monoclinic Ba₆Ta₂O₁₁ [#8] by r2SCAN meta-GGA => mean atomic volume 18 Å³ per atom